Computed values

At the SevenNet-0 (machine-learned potential) level, CuZn₂P₂O₈ (P-1, triclinic) (remark: without LO-TO splitting) shows a highest phonon wavenumber at q = 0 (without LO–TO splitting) of 1026 1/cm.